Computed values

1. ZnFeNpO$_6$ (space group P-31c): r²SCAN+U shifted to the HSE06 gap RI (long-wavelength limit) 2.47, electronic part of the relative permittivity (ε$_{el}$) 6.09, optical constant n at 589 nm 2.66, zero-frequency electronic birefringence Δn(0) 0.120, birefringence at a wavelength of 589 nm 0.155, absorption threshold for vertical transitions at α = 1 μm⁻¹ 2.56 eV
2. CsFeCr2O8 (space group P-3): r²SCAN+U shifted to the HSE06 gap RI (long-wavelength limit) 2.05, electronic part of the relative permittivity (ε$_{el}$) 4.22, optical constant n at 589 nm 2.17, zero-frequency electronic birefringence Δn(0) 0.009, birefringence at a wavelength of 589 nm 0.024, Abbe number 12
3. Li$_2$MnSiS$_4$ (space group I-4): r²SCAN shifted to the HSE06 gap RI (long-wavelength limit) 2.07, electronic part of the relative permittivity (ε$_{el}$) 4.27, optical constant n at 589 nm 2.13, zero-frequency electronic birefringence Δn(0) 0.027, birefringence at a wavelength of 589 nm 0.035, Abbe number 24
4. Ag$_2$AlTi$_2$S$_6$ (space group C2/m): r²SCAN shifted to the HSE06 gap RI (long-wavelength limit) 2.91, electronic part of the relative permittivity (ε$_{el}$) 8.49, optical constant n at 589 nm 3.69, zero-frequency electronic birefringence Δn(0) 0.315, birefringence at a wavelength of 589 nm 1.474, absorption threshold for vertical transitions at α = 1 μm⁻¹ 1.41 eV
5. Cs2NaTlBi2 (space group Ibam): r²SCAN+rVV10 shifted to the HSE06 gap RI (long-wavelength limit) 3.45, electronic part of the relative permittivity (ε$_{el}$) 11.9, optical constant n at 589 nm 2.86, zero-frequency electronic birefringence Δn(0) 0.473, birefringence at a wavelength of 589 nm 0.576, absorption threshold for vertical transitions at α = 1 μm⁻¹ 0.78 eV
6. Tl3Dy2AcTe6 (space group C2/m): r²SCAN+rVV10 shifted to the HSE06 gap RI (long-wavelength limit) 2.94, electronic part of the relative permittivity (ε$_{el}$) 8.65, optical constant n at 589 nm 3.41, zero-frequency electronic birefringence Δn(0) 0.051, birefringence at a wavelength of 589 nm 0.066, absorption threshold for vertical transitions at α = 1 μm⁻¹ 2.31 eV
7. rubidium indium molybdate (space group P-3m1): r²SCAN shifted to the HSE06 gap RI (long-wavelength limit) 1.79, electronic part of the relative permittivity (ε$_{el}$) 3.22, optical constant n at 589 nm 1.83, zero-frequency electronic birefringence Δn(0) 0.038, birefringence at a wavelength of 589 nm 0.040, Abbe number 32
8. Ag2UW2O10 (space group Pnma): r²SCAN shifted to the HSE06 gap RI (long-wavelength limit) 2.24, electronic part of the relative permittivity (ε$_{el}$) 5.04, optical constant n at 589 nm 2.35, zero-frequency electronic birefringence Δn(0) 0.009, birefringence at a wavelength of 589 nm 0.029, Abbe number 13